Task: estimate the r²SCAN+rVV10 result for Ga2SrBa2As4 (C2/m, no. 12).
Answer: elastic constant (C11) 79.4 GPa, elastic constant (C12) 23.2 GPa, elastic constant (C13) 20.9 GPa, elastic constant (C22) 85.4 GPa, elastic constant (C23) 29.7 GPa and elastic constant (C33) 80.2 GPa

Q: What does r²SCAN give for Ga3Ir4Mn (Pmmm, no. 47)?
A: The largest spin moment within a sphere is 3.89 μB.

Q: What does PBE0 give for KAuS2 (Pmmm)?
A: The calculated smallest direct gap is 2.631 eV.

Q: What does r²SCAN+rVV10 give for TbTlSe2 (R-3m, no. 166) (at 600 K)?
A: The frequency below which heat is carried in 100 nm grains (50%) is 52 cm-1 and the frequency below which heat is carried in 100 nm grains (90%) is 146 cm-1.

Task: estimate the r²SCAN result for a (2 1 0) slab of V3As2 (P4/m, no. 83) (V-terminated, with VAs2 beneath).
Answer: work function 4.1 eV

As measured, Te (trigonal, P3121) has a Debye temperature of 153 K.
Q: What does PET-OMAD-S (machine-learned potential) give for Te (R-3, no. 148)?
A: The elastic Debye temperature is 140.2 K.

Q: What does r²SCAN give for PbMgS2 (Pmc21, no. 26)?
A: The mean electron effective mass is 0.64 m_e.

Task: estimate the r²SCAN result for Mg12InSn3 (P4/mmm).
Answer: states at Fermi level with spin-orbit coupling 0.38 per eV per atom